We ran HSE06+SOC on Sb2 Se3 [R-3c] and found that its intrinsic S at T = 300 K (DOS scattering model) is 401 μV/K, its intrinsic S at T = 600 K (DOS scattering model) is 245 μV/K and its intrinsic S at T = 900 K (DOS scattering model) is 184 μV/K.